First-principles data

According to DFT (r2SCAN), tetragonal AuNiCaSi<sub>2</sub> (I-4m2, #119) has a Ca 3d partial density of states at the Fermi level per eV per Ca atom of 0.37, a Ni 3d partial density of states at the Fermi level per eV per Ni atom of 0.80, an Au 5d partial density of states at the Fermi level per eV per Au atom of 0.15 and a Si 3p partial density of states at the Fermi level per eV per Si atom of 0.41.